Simulation summary

With r²SCAN+rVV10, we obtain for CuGaSnSe4 in I-4 a cell volume of 343.7 Å³ and a number of atoms in the cell of 14.

With r²SCAN, we obtain for BaFe2P4 in I4/mmm a unit-cell volume (14 atoms) of 249.2 Å³.

With r²SCAN+U+rVV10, we obtain for Mn3FeCl8 in C2/m a unit cell volume of 541.4 Å³, a number of formula units Z of 2 and a volume per atom of 22.56 Å³.

Calculations on silver copper sulfide in Cmcm with SevenNet-0 (machine-learned potential) yield a cell volume of 231.3 Å³ and a number of formula units Z of 4.

Calculations on Li3SbSe4 in P-43m with LDA yield a unit cell volume of 232.9 Å³ and a number of atoms in the cell of 8.

Calculations on rhombohedral antimony in R-3m with PBEsol yield a unit cell volume (hexagonal axes, 6 atoms) of 178.8 Å³.

Calculations on CuC2P3 in Cmcm with LDA yield a unit cell volume (24 atoms) of 348.3 Å³.

Calculations on Al2GaP2As in I4mm with MACE-MPA-0 (machine-learned potential) yield a volume of the unit cell of 205.6 Å³ and a number of formula units Z of 2.